Computed values

formula  space group  theory  remark  result
tetragonal spinel Mn3O4  -  PET-OMat-S (machine-learned potential)  not the ground state  volume of the unit cell (28 atoms) 334.6 Å³
GeSi3  P3m1  Tersoff (force field)  -  volume of the unit cell 247.7 Å³; number of atoms in the cell 12
La6O12TiV  P-62m  PET-OMat-S (machine-learned potential)  -  unit cell volume 408.4 Å³; number of formula units Z 1
O6PbSiZr  P2  PBE  -  cell volume (Z = 1) 195.2 Å³